First-principles data

Calculations on monoclinic BeZn2Te2Se [Cm] with PET-OMAD-S+D3(BJ) (machine-learned potential) yield a cell volume V of 559.3 Å³ and a number of atoms in the cell of 24.
Calculations on tetragonal Sc2Ir [I4/mmm] with AM05 yield a cell volume V (Z = 2) of 116.9 Å³ and a volume per atom of 19.49 Å³.
With DFT (LDA), we obtain for rhombohedral InGa4P3As2 [R3m] a cell volume V (hexagonal axes) of 656.3 Å³ and a number of formula units Z of 3.
Calculations on perovskite-type YRh3B with DFT (r2SCAN) yield a cell volume V of 72.79 Å³ and a number of atoms in the cell of 5.
Calculations on hexagonal Nb3Te4 [P6_3/m] with DFT (LDA) yield a cell volume V of 346.5 Å³ and a number of atoms in the cell of 14.
With MACE-MPA-0 (machine-learned potential), we obtain for orthorhombic ordered In0.5Ga0.5Te [I222] a cell volume V of 500.6 Å³ and a number of atoms in the cell of 16.
With r2SCAN+rVV10, we obtain for InAlTe2I2 [Pc] a cell volume V of 448.7 Å³ and a number of formula units Z of 2.
Calculations on 2H-SnS2 [P-3m1] with PET-OMat-S+D3(BJ) (machine-learned potential) yield a cell volume V of 67.82 Å³, a number of atoms in the cell of 3 and a volume per atom of 22.61 Å³.
Calculations on trigonal Mo3CoPt2Si3 [P3m1] with DFT-PBE yield a cell volume V of 144.8 Å³ and a number of formula units Z of 1.
Calculations on cubic AlIn3N4 [P-43m] with DFT (LDA) yield a cell volume V of 110.6 Å³ and a number of formula units Z of 1.
Calculations on monoclinic Sc2GaAlO6 [Cm] with DFT-PBE yield a cell volume V of 220.7 Å³ and a number of atoms in the cell of 20.
With DFT-PBEsol, we obtain for NiInGaTe4 [I-4] a cell volume V of 403.6 Å³ and a number of formula units Z of 2.